First-principles data

LiSH·H2O (C2/m, No. 12) / r²SCAN+rVV10 / effective electron mass at 14° to the ab-plane normal 0.42 m0 / electron m* (∥ b) 0.51 m0 / effective mass of electrons at an angle of 14° to the crystallographic a axis 0.66 m0
rutile MgF2, F_i / HSE06 / (+1/0) charge transition level above the VBM 0.64 eV / (+1/0) charge transition level below the CBM 8.83 eV / (0/-1) charge transition level above the VBM 3.10 eV / (0/-1) charge transition level below the CBM 6.37 eV
crystalline CrNb deposited on amorphous ZrO2, with 2 interfacial O atoms per nm² / r²SCAN (remark: a learned potential made the glass; this method failed its lab check) / WF_eff 3.765 eV
GaVO4 (Cmcm, No. 63), N_O, site 8g at 0.23 0.98 0.25 / r²SCAN with HSE06 band edges (remark: further charges may be stable) / (0/-1) charge transition level above the VBM 2.30 eV / (0/-1) charge transition level below the CBM 2.46 eV